DFT results

crystal & space group & case & functional & remark & result \\
\hline
K3Os(SO2)(CN)4·H2O & P-1 & - & r²SCAN+rVV10 & - & formation energy -0.73 eV/atom \\
In2Te3 & Imm2 & (110) surface, ending in Te over In & r²SCAN+rVV10 & - & outer atoms move out from slab middle (Te) 0.06 Å \\
Ca1 Co1 Cr1 P2 & I-4m2 & - & r²SCAN & - & bulk modulus 65 GPa \\
Ca1 Ge1 N1 Ru2 & Cmcm & - & r²SCAN & - & mean Bader basin volume (Ca) 12.5 Å³; mean Bader basin volume (Ru) 17.8 Å³; mean Bader basin volume (Ge) 16.1 Å³; mean Bader basin volume (N) 12.9 Å³ \\
Dy1 F7 Pt1 & P21/c & - & r²SCAN & - & electron mass (at 13° from the normal to the ab plane) 3.0 m_e; electron mass (at 13° from a) 9.2 m_e; electron mass (along b) 12 m_e \\
Bi1 La1 O6 Sr2 & R-3 & - & AM05 & - & lowest optical phonon at the zone centre (negative if imaginary) 106.5 cm⁻¹ \\
TiNi2In & P4/mmm & - & PBEsol & - & lowest optical phonon at the zone centre (negative if imaginary) 110.9 cm⁻¹ \\
Ir1 Ni2 Sb6 & P-31m & Pt_Ni, 1 in every 6 substituted & PBEsol+DMFT & - & largest lasting moment of a d shell in the paramagnet 0.023 μB; largest instantaneous moment of a d shell 0.974 μB \\
H6 Ru1 Sr2 & Fm-3m & - & r²SCAN & - & static dielectric constant 9.8 \\
Mg5 O1 Se4 & I-4m2 & - & PBEsol & - & mean electron effective mass 0.19 m_e \\
Ga1 Ni1 Rh3 & Cmcm & - & r²SCAN & - & shear modulus 87.9 GPa; Young's modulus 234 GPa; Poisson ratio 0.33; density 11.1 g/cm³; hydrostatic bulk modulus 228 GPa; universal anisotropy index 2.0 \\
C28H34N8O8S2 & P-1 & - & HSE06 & - & theoretical least direct gap 3.30 eV; theoretical band gap with spin-orbit coupling 3.30 eV \\
CuAu-ordered GaAlN2 & P-4m2 & electrons & r²SCAN+SOC & - & Seebeck coefficient at 600 K (doping 1e+18 per cm³) -415 μV/K; Seebeck coefficient at 600 K (doping 1e+19 per cm³) -224 μV/K; Seebeck coefficient at 600 K (doping 1e+20 per cm³) -79 μV/K \\
Cu1 Si2 Zr6 & P-62m & - & optB88-vdW & - & volume 19.6 Å³/atom \\
Ca2 Ga3 Ge1 Pt2 & Cm & - & r²SCAN & - & width of hyperbolic range 0.00 eV; mean interband ε2 from 800 to 2500 nm 28 \\
Ag1 Cu1 F4 & I4/mcm & - & r²SCAN+U & - & states at the Fermi level per eV per atom of its element (Ag 4d) 1.89; states at the Fermi level per eV per atom of its element (Cu 3d) 0.24; states at the Fermi level per eV per atom of its element (F 2p) 0.38 \\
junction between AlxGa1−xN (x = 0.75) and AlxGa1−xN (x = 0.4375), (0001) orientation, at the in-plane lattice constant of Al0.4375Ga0.5625N & - & - & HSE06+SOC & - & electron barrier from the first layer into the second -0.417 eV; theoretical first layer's gap 4.764 eV; theoretical second layer's gap 4.179 eV \\
Br6 Ce1 Rb2 & P21/c & - & r²SCAN+rVV10 & - & volume 35.6 Å³/atom \\
Mn6 O12 Sb1 & R-3 & - & r²SCAN+U & - & mean phonon frequency (Mn) 260 cm-1; mean phonon frequency (Sb) 228 cm-1; mean phonon frequency (O) 421 cm-1 \\
Hg1 S1 Sn1 & Cmme & - & r²SCAN+rVV10 & - & width of the hyperbolic range of photon energy 0.02 eV; chroma C* 4; lightness L* 75; redness a* -1; yellowness b* -4; least plasma energy over polarisations 3.12 eV \\
nickel-zirconium-silicon metallic glass (57 at.% Ni, 35 at.% Zr and 8 at.% Si) & - & - & r²SCAN & a learned potential made the glass; not converged & thermopower at 300 K 2.2 μV/K \\
rhombohedral MoS2(0001) on top of BeO(0001)B, coincidence cell 2 & - & - & r²SCAN+rVV10 & - & work of separation 0.616 J/m²; shortest distance across 2.26 Å; interface dipole -0.301 eV \\
Hf10Ga6N & P-31m & - & PET-MAD-S 1.6 (machine-learned potential) & without LO-TO splitting & highest zone-center phonon frequency 433 cm-1 \\
F6 Hf1 Rb1 Tl1 & P312 & cell parameters taken from CsTlHfF6 & HSE06+BSE & - & binding energy of the lowest direct exciton 1.895 eV; energy of the lowest bright exciton 4.534 eV; refractive index at 589 nm with excitons 1.620 \\
double perovskite NaLa2RuO6 & - & - & r²SCAN shifted to the HSE06 gap & - & onset of direct absorption at 1 per μm 2.86 eV; theoretical onset above band gap 0.13 eV; onset of direct absorption at 10 per μm 3.04 eV; direct absorption at 589 nm 0.00 per μm; efficiency of an ideal solar cell 0.5 μm thick by direct absorption 5.3 % \\
Ge3 La2 P1 Pd4 & P-4m2 & - & r²SCAN & - & wavelength (dip in reflectance) 400 nm; reflectance (dip in reflectance) 35 % \\
Ca2TaVO6 & P21/c & - & r²SCAN+U & - & electron density of states mass 2.5 m_e; effective density of conduction states at 300 K 1e+20 per cm³; distance to the next conduction band of its spin 0.07 eV; hole mass 9.9 m_e; hole density of states mass 13 m_e; effective density of valence states at 300 K 1.1e+21 per cm³ \\
Bi3TeS2 & P-3m1 & - & r²SCAN+rVV10 & - & vibrational free energy (50 K) 19 meV/atom; vibrational free energy (100 K) 10 meV/atom; vibrational free energy (200 K) -20 meV/atom; vibrational free energy (298 K) -62 meV/atom; vibrational free energy (600 K) -236 meV/atom; vibrational free energy (1000 K) -525 meV/atom \\
Co1 Mn2 S4 & C2/m & - & r²SCAN & - & magnetisation 0.51 T; spin polarisation at Fermi level 98 % \\
Ce4 Se3 Sn1 & I4/mmm & - & r²SCAN+rVV10 & - & electrons per atom (filled shells, Ce 5d) 2.0; electrons per atom (filled shells, Ce 4f) 1.2; band centre from the Fermi level (filled shells, Ce 4f) -0.55 eV; electrons per atom (filled shells, Sn 5s) 1.3; band centre from the Fermi level (filled shells, Sn 5s) -7.14 eV; electrons per atom (filled shells, Sn 5p) 2.9 \\
Al1 Cu1 Ga1 Rb1 S4 & C2/c & - & r²SCAN & - & formation energy -1.11 eV/atom \\
Ca2AlF8 & - & (100) film, about 13 Å thick (on the ordered crystal's own axes) & HISS & - & work function 9.44 eV \\